## CuNiZr<sub>4</sub> (I422)
r2SCAN results
L* value: 82
CIELAB a*: 3
b* coordinate in CIELAB colour space: 3
chroma C*: 4

## C<sub>3</sub>H<sub>4</sub>Cl<sub>2</sub>CuN<sub>2</sub>S (P2<sub>1</sub>/c)
r2SCAN+rVV10 results
elastic stiffness constant C<sub>11</sub>: 17.4 GPa
elastic stiffness constant C<sub>12</sub>: 16.9 GPa
elastic stiffness constant C<sub>13</sub>: 18.8 GPa
elastic stiffness constant C<sub>22</sub>: 30.6 GPa
elastic stiffness constant C<sub>23</sub>: 21.5 GPa
elastic stiffness constant C<sub>33</sub>: 52.0 GPa